TiTaB in Cmcm, orthorhombic / DFT (r2SCAN) / interband ε2 (0.5 eV) 31 / interband ε2 (0.75 eV) 29 / interband ε2 (1 eV) 25 / interband ε2 (1.25 eV) 20 / interband ε2 (1.5 eV) 18 / interband ε2 (2 eV) 18
La6GeBi2Te3 in C2/m, monoclinic / r²SCAN+rVV10 / resistivity times mean free path along worst axis 32.1 ×10⁻¹⁶ Ω m²
Zn4O3S in I-42m, tetragonal / DFT (r2SCAN) / rms displacement at 298 K (Zn, c) 0.098 Å / rms displacement at 298 K (Zn, perpendicular to c) 0.092 Å / rms displacement at 298 K (O, c) 0.091 Å / rms displacement at 298 K (O, perpendicular to c) 0.085 Å / rms displacement at 298 K (S, c) 0.096 Å / rms displacement at 298 K (S, perpendicular to c) 0.087 Å
Tl2At3 in I4_1/amd, tetragonal / vdW-DF-cx (remark: doubtful: the k-mesh, or the interpolation on it, may be too coarse) / density of states within about 0.2 eV of the Fermi level 0.124 states/eV per atom
Ag2Cu in P4/mmm / r²SCAN+SOC / energy of formation 0.08 eV per atom
antiperovskite Ti3AlN (100) on rock-salt MgO (100) / r²SCAN+rVV10 (remark: this method failed a lab check: work of separation) / work of separation 2.36 J/m²
Zr6MoCu in Pmmm / DFT (PBEsol) (remark: without LO-TO splitting) / top optical phonon 204 cm⁻¹
RbSc5Te8 in C2/m, monoclinic / r²SCAN with spin–orbit coupling (remark: The undoped crystal's own electrons and holes change the coefficient by 10 μV/K or more up to 10¹⁹ per cm³ at 600 K and up to 10¹⁹ at 900 K, and the second set's often at heavier doping and lower temperature too. Those values hang on the gap, and on giving electrons and holes the same relaxation time. r2SCAN usually makes a gap too narrow. HSE06 gives these bands a gap of 0.71 eV) / undoped Seebeck coefficient (third, 300 K) 132 μV/K / undoped Seebeck coefficient (third, 600 K) 131 μV/K / undoped Seebeck coefficient (third, 900 K) 156 μV/K